Simulation summary

r²SCAN+rVV10 predicts that C7H7IO2 (P21) has an I 5p PDOS per atom integrated over occupied states of 4.9 and a centre of gravity of the occupied I 5p states with respect to the top of the valence band of -1.48 eV.
DFT (r2SCAN) gives LaPt2O4 (I41/a) a ⟨q_Bader⟩(La) of 2.21 e, a ⟨q_Bader⟩(Pt) of 1.03 e and a ⟨q_Bader⟩(O) of -1.07 e.
DFT (r2SCAN) gives the (110) surface of CuSiON (Cmce) a surface formation energy of 1.82 J/m^2.
r²SCAN+rVV10 gives NbOI3 (C2) (at 300 K) a percentage ratio of third-order to harmonic forces under classical thermal sampling of 18, a four-phonon scattering as a percentage of all scattering of heat-carrying phonons of 16 and a wave-like tunneling share of κL in percent of 3.
hybrid DFT (HSE06) gives Cs2Nd2PaS6 (C2/m) (remark: 4f levels left out) a theoretical minimum vertical gap between the valence and conduction bands of 1.83 eV.
r²SCAN+rVV10 with HSE06 band edges predicts that a substitutional zirconium impurity at the yttrium site in Rb2YScTe4 (P2/m) has a ZPL (h⁺ capture at q = 0) of 1.19 eV, a lattice reorganization energy λ (h⁺ capture, initial q = 0) of 0.25 eV, a mean phonon energy Eph for capture of a hole by the 0 charge state of 20 meV, a lower bound on the HR factor for hole capture at charge 0 of 12.9, a classical hole capture barrier (q = 0) of 0.87 eV and a peak emission energy Eem for hole capture at charge 0 (if radiative) of 0.94 eV.
DFT (r2SCAN) predicts that Zr2CH (P3m1) has a D_calc of 6.14 g/cc, a decomposition energy ΔEd (compound minus competing phases) of 24 meV atom⁻¹, an atomisation energy per atom of 6.15 eV/atom and a total density of states (TDOS) at EF of 0.45 per eV per atom.
r²SCAN + SOC gives SrCuMnS3 (P21/m) an orbital magnetic moment of copper with spins along the b axis of 0.013 Bohr magnetons.
r²SCAN+rVV10 with HSE06 band edges gives cubic CaSe(100) with an anti-PbCl2-type Cs2S(001) overlayer a barrier height for holes going from Cs2S to CaSe of 0.303 eV and a barrier height for electrons going from CaSe to Cs2S of 0.675 eV.
DFT (r2SCAN) gives LiAuH2 (R-3m) (uniaxial strain ε = -3% along [11-20]) a lowest Γ-point phonon frequency excluding acoustic modes (imaginary reported as negative) of 216.4 cm-1.
DFT (r2SCAN) gives Rb2CuCdF6 (P4/mmm) an electron band mass of 23.00 mₑ.
PBEsol+DMFT gives Ca2RhPt3 (R-3m) (+4.5% [1-100]/[0001] shear strain) a maximum long-time d-shell magnetic moment in the paramagnetic phase of 0.054 Bohr magnetons, a largest equal-time local magnetic moment of any d shell of 1.124 Bohr magnetons and a QP mass enhancement of 1.058.
hybrid DFT (HSE06) gives SrPdH2 (R-3m) (on the lattice of BaPdH2) a theoretical band gap Eg of 1.82 eV.
DFT-PBEsol gives ThSiSe (I4/mmm) (+1.5% [110]/[001] shear strain) (remark: without LO-TO splitting) a highest optical phonon frequency at Γ of 306 cm-1.
DFT (r2SCAN) gives NiBi2 (C2/m) a nickel electric field gradient (Vzz) of -1.30 ×10²¹ V/m², a (Vxx − Vyy)/Vzz at the Ni site of 0.62, a Ni quadrupolar coupling constant CQ (absolute value) of 5.08 MHz and a max. NQR freq. (Ni) of 2.70 MHz.
SG4 predicts that the (100) facet of CsRbH2Cl4 (I422) (14.3 Å thick film) has an E_vac − E_VBM of 6.73 eV.